First-principles data

| Compound | Symmetry | Theory | Optical absorption edge at 1 μm⁻¹ (direct transitions only) [eV] | Calculated absorption edge offset above E_g [eV] | Optical absorption edge at 10 μm⁻¹ (direct transitions only) [eV] | Direct optical absorption coefficient α at λ = 589 nm [per μm] | Limiting efficiency of a 0.5-micrometre-thick solar cell based on the direct absorption spectrum [%] |
|---|---|---|---|---|---|---|---|
| Gd11Y5O24 | C2 | r²SCAN shifted to the HSE06 gap | 5.36 | 0.07 | 6.11 | 0.00 | 0.0 |
| Cs2Pb3Br8 | C2/m | r²SCAN+rVV10 shifted to the HSE06 gap | 4.24 | 0.32 | 4.57 | 0.00 | 0.0 |
| BaFe2Cl8 | C2/c | r²SCAN+U+rVV10 shifted to the HSE06 gap | 3.73 | 0.07 | 3.88 | 0.00 | 0.5 |
| C2H14B2N2 | P21/c | r²SCAN+rVV10 shifted to the HSE06 gap | 7.41 | 0.03 | 8.09 | 0.00 | 0.0 |
| Cs2BeF4 (cesium tetrafluoroberyllate) | Pnma | r²SCAN shifted to the HSE06 gap | 9.43 | 0.37 | 10.10 | 0.00 | 0.0 |
| K3CaZn2F9 | P-3m1 | r²SCAN shifted to the HSE06 gap | 7.98 | 0.76 | 9.01 | 0.00 | 0.0 |
| CaMgF4 | P4/nbm | r²SCAN shifted to the HSE06 gap | 9.35 | 0.02 | 9.97 | 0.00 | 0.0 |
| NH4F·NH3 | Pca21 | r²SCAN+rVV10 shifted to the HSE06 gap | 6.73 | 0.19 | 8.16 | 0.00 | 0.0 |
| Ba2EuNbO6 | C2/c | r²SCAN shifted to the HSE06 gap | 3.84 | 0.13 | 3.89 | 0.00 | 0.2 |
| MoO3 (molybdenum trioxide) | Pc | r²SCAN shifted to the HSE06 gap | 3.75 | 0.22 | 4.42 | 0.00 | 0.5 |
| CsNa2I3 | Immm | r²SCAN+rVV10 shifted to the HSE06 gap | 4.72 | 0.12 | 5.40 | 0.00 | 0.0 |
| Pb3Cd3(BO3)4 | P63/m | r²SCAN shifted to the HSE06 gap | 4.51 | 0.68 | 4.71 | 0.00 | 0.0 |
| Cs2GeOSeS | C2/m | r²SCAN+rVV10 shifted to the HSE06 gap | 3.91 | 0.30 | 4.52 | 0.00 | 0.1 |
| La3CF5 | C2/c | r²SCAN shifted to the HSE06 gap | 3.21 | 0.07 | 3.32 | 0.00 | 2.7 |
| Cs2RaNb2O7 | C2/m | r²SCAN shifted to the HSE06 gap | 4.76 | 1.10 | 4.98 | 0.00 | 0.0 |
| LiLa2HO3 | Immm | r²SCAN shifted to the HSE06 gap | 4.03 | 0.90 | 5.17 | 0.00 | 0.0 |
| C26H30N2NiO4P2S4 | P-1 | r²SCAN+rVV10 shifted to the HSE06 gap | 3.66 | 0.21 | 4.45 | 0.00 | 0.5 |
| RbBrF6 (rubidium hexafluorobromate) | R-3m | r²SCAN shifted to the HSE06 gap | 5.20 | 0.04 | 5.20 | 0.00 | 0.0 |
| CsTl2HCl4 | Fmm2 | r²SCAN+rVV10 shifted to the HSE06 gap | 3.34 | 0.54 | 4.24 | 0.00 | 1.7 |
| Na2TlAcBr6 | R3 | r²SCAN shifted to the HSE06 gap + spin-orbit coupling | 4.61 | 0.01 | 4.74 | 0.00 | 0.0 |
| Rb3Tl3PbCl8 | R-3m | r²SCAN+rVV10 shifted to the HSE06 gap | 4.75 | 0.27 | 5.28 | 0.00 | 0.0 |
| NiPO4 (nickel(III) phosphate) | P21/c | r²SCAN+U shifted to the HSE06 gap | 3.08 | 0.05 | 3.17 | 0.00 | 3.7 |
| Cs2ZrIBr5 | I4mm | r²SCAN+rVV10 shifted to the HSE06 gap | 3.25 | 0.03 | 3.61 | 0.00 | 2.5 |
| CsCaI2Br | P4/mmm | r²SCAN shifted to the HSE06 gap + spin-orbit coupling | 4.96 | 0.24 | 5.48 | 0.00 | 0.0 |